Calculated properties

With PBEsol, we obtain for BeCd2Te3 (space group Cmc21) a unit-cell volume (Z = 4) of 706.0 Å³.